Calculated properties

Formula, Space group, Functional, Volume of the conventional unit cell [Å³], Number of formula units Z
1T-HfSe2, P-3m1, PBE+D3(BJ), 72.57, 1